Computed values

DFT (r2SCAN) predicts that the (10-1) surface of LiTa3O8 in P21/c (ending in O over 2 O and O, from the bulk band edges) has a surface electron affinity of 5.01 eV.
DFT (r2SCAN) predicts that Ta6Co7 in R-3m has a density of 14.2 g/cm³.